Crystal & Space group & Case & Theory & Remark & Result \\
\hline
CdSe (cadmium selenide) & P63mc & Se-on-Cd antisite defect, 2a site at x = 0, y = 0, z = 0, growth conditions giving the lowest defect formation energy & r2SCAN+rVV10 with HSE06 band edges & further charges may be stable & defect formation energy at the valence band maximum (q = +2) 0.85 eV; defect formation energy at the valence band maximum (q = +1) 1.01 eV; defect formation energy at the valence band maximum (q = 0) 1.50 eV; defect formation energy at the valence band maximum (q = -1) 3.07 eV; defect formation energy at the valence band maximum (q = -2) 4.57 eV \\
Ag3BiO3 (silver bismuth oxide) & I41 & H interstitial defect, assuming phase equilibrium with the bulk decomposition products & r2SCAN with HSE06 band edges & further charges may be stable & defect formation energy at the valence band maximum (q = +1) -0.13 eV; defect formation energy at the valence band maximum (q = -1) 3.93 eV \\
SrTiO3 (strontium titanium oxide) & P4mm & F on the O site, 1b (0.5 0.5 0.02), allowed μi giving the lowest defect E_form & r2SCAN with HSE06 band edges & By its imaginary polar vibration the perfect crystal would distort at 0 K, and these numbers are for the undistorted form & defect formation energy at the valence band maximum (q = +1) -3.19 eV; defect formation energy at the valence band maximum (q = 0) 0.17 eV \\
GeSe2O6 & P21/c & C on the O site, Wyckoff 4e, fractional coordinates (0.28, 0.16, 0.98), defect formation energy minimized over allowed chemical potentials & r2SCAN with HSE06 band edges & - & defect formation energy at the valence band maximum (q = +1) 3.25 eV; defect formation energy at the valence band maximum (q = -1) 9.84 eV; defect formation energy at the valence band maximum (q = -2) 13.87 eV \\
GaAl2Sb3 (gallium aluminum antimonide) & Cc & vacancy on the Sb sublattice, 4a site at x = 0.12, y = 0.08, z = 0.37, growth conditions giving the lowest defect formation energy & r2SCAN+rVV10 with HSE06 band edges & further charges may be stable & defect formation energy at the valence band maximum (q = -3) 5.24 eV \\
cristobalite-type BAsO4 & - & Si on the B site, at the defect's most favorable μ limit & r2SCAN with HSE06 band edges & further charges may be stable & defect formation energy at the valence band maximum (q = +1) -2.52 eV; defect formation energy at the valence band maximum (q = 0) 2.87 eV; defect formation energy at the valence band maximum (q = -1) 7.09 eV \\
CuBO2 & I-42d & H interstitial defect, at the defect's most favorable μ limit & r2SCAN with HSE06 band edges & - & defect formation energy at the valence band maximum (q = +1) 0.98 eV; defect formation energy at the valence band maximum (q = 0) 2.44 eV; defect formation energy at the valence band maximum (q = -1) 4.63 eV \\
orthorhombic BaF2 & Pnma & Y on Ba's site, in the growth that favours it most & r2SCAN with HSE06 band edges & - & defect formation energy at the valence band maximum (q = +1) -6.73 eV; defect formation energy at the valence band maximum (q = 0) 1.50 eV; defect formation energy at the valence band maximum (q = -1) 9.89 eV; defect formation energy at the valence band maximum (q = -2) 19.07 eV; defect formation energy at the valence band maximum (q = -3) 28.16 eV \\
K2TeO3 & P-3 & N on the O site, at the defect's most favorable μ limit & r2SCAN with HSE06 band edges & - & defect formation energy at the valence band maximum (q = 0) 3.88 eV; defect formation energy at the valence band maximum (q = -1) 6.45 eV \\
La2ZnPtO6 & P21/c & La vacancy, in the growth that favours it most & r2SCAN with HSE06 band edges & further charges may be stable & defect formation energy at the valence band maximum (q = -2) 6.08 eV; defect formation energy at the valence band maximum (q = -3) 6.96 eV \\
Ba2SrO3 (barium strontium oxide) & Immm & Cr on the Sr site, at the defect's most favorable μ limit & r2SCAN with HSE06 band edges & - & defect formation energy at the valence band maximum (q = +4) -4.74 eV; defect formation energy at the valence band maximum (q = +3) -4.48 eV; defect formation energy at the valence band maximum (q = +2) -3.17 eV; defect formation energy at the valence band maximum (q = +1) -0.81 eV; defect formation energy at the valence band maximum (q = 0) 2.06 eV; defect formation energy at the valence band maximum (q = -1) 5.32 eV \\
BeCu2SiSe4 & I-42m & P on the Si site, at the defect's most favorable μ limit & r2SCAN with HSE06 band edges & - & defect formation energy at the valence band maximum (q = +1) 1.48 eV; defect formation energy at the valence band maximum (q = 0) 2.10 eV; defect formation energy at the valence band maximum (q = -1) 3.07 eV \\
Mg2HgCdS4 & I-42m & Cd on Hg's site, in the growth that favours it most & r2SCAN with HSE06 band edges & - & defect formation energy at the valence band maximum (q = +2) 0.37 eV; defect formation energy at the valence band maximum (q = 0) -0.08 eV \\
K2CdO2 (potassium cadmium oxide) & Pbcn & F on the O site, at the defect's most favorable μ limit & r2SCAN with HSE06 band edges & further charges may be stable & defect formation energy at the valence band maximum (q = +1) -0.93 eV; defect formation energy at the valence band maximum (q = -1) 4.35 eV \\
NaSi & C2/c & Ga on Si's site, site 8f at 0.06 0.2 0.69, in the growth that favours it most & r2SCAN with HSE06 band edges & - & defect formation energy at the valence band maximum (q = +1) 0.49 eV; defect formation energy at the valence band maximum (q = 0) 0.77 eV; defect formation energy at the valence band maximum (q = -1) 1.46 eV \\
ZnGaAlO4 (zinc gallium aluminum oxide) & Imma & F on the O site, Wyckoff position 8h (0, 0.03, 0.24), at the chemical potential limit most favourable to the defect & r2SCAN with HSE06 band edges & - & defect formation energy at the valence band maximum (q = +1) -2.78 eV; defect formation energy at the valence band maximum (q = 0) 2.27 eV \\
K4ZnAs2 (potassium zinc arsenide) & R-3m & K self-interstitial, at the defect's most favorable μ limit & r2SCAN+rVV10 with HSE06 band edges & - & defect formation energy at the valence band maximum (q = +1) -1.25 eV; defect formation energy at the valence band maximum (q = 0) 0.12 eV \\
FeAsS & P21/c & Cl on the S site, at the defect's most favorable μ limit & r2SCAN with HSE06 band edges & - & defect formation energy at the valence band maximum (q = +1) 1.08 eV; defect formation energy at the valence band maximum (q = 0) 1.76 eV; defect formation energy at the valence band maximum (q = -1) 3.05 eV \\
Li2HfO3 & C2/c & interstitial H, in the growth that favours it most & r2SCAN with HSE06 band edges & - & defect formation energy at the valence band maximum (q = +1) -2.08 eV; defect formation energy at the valence band maximum (q = -1) 6.92 eV \\
HgCd3Cl8 (mercury cadmium chloride) & R-3m & vacancy on the Cl sublattice, 18h position, fractional coordinates 0.16, 0.84, 0.58, at the chemical potentials of the compound's decomposition products & r2SCAN+rVV10 with HSE06 band edges & - & defect formation energy at the valence band maximum (q = +1) -0.81 eV; defect formation energy at the valence band maximum (q = 0) 1.89 eV; defect formation energy at the valence band maximum (q = -1) 3.75 eV \\
InGeTe3 & R-3 & H interstitial defect, at the defect's most favorable μ limit & r2SCAN+rVV10 with HSE06 band edges & - & defect formation energy at the valence band maximum (q = +1) 0.81 eV; defect formation energy at the valence band maximum (q = -1) 2.58 eV \\
SiP2O7 & P63/m & C on O's site, site 12i at 0.06 0.33 0.09, in the growth that favours it most & r2SCAN with HSE06 band edges & - & defect formation energy at the valence band maximum (q = -1) 9.31 eV; defect formation energy at the valence band maximum (q = -2) 13.69 eV \\
Sr5SeS4 & C2/m & Se on S's site, site 4i at 0.4 0 0.1, in the growth that favours it most & r2SCAN+rVV10 with HSE06 band edges & - & defect formation energy at the valence band maximum (q = +1) -0.02 eV; defect formation energy at the valence band maximum (q = 0) 0.04 eV \\
Al2SiTe & I-42d & N on the Te site, at the defect's most favorable μ limit & r2SCAN+rVV10 with HSE06 band edges & - & defect formation energy at the valence band maximum (q = 0) 3.88 eV; defect formation energy at the valence band maximum (q = -1) 3.93 eV \\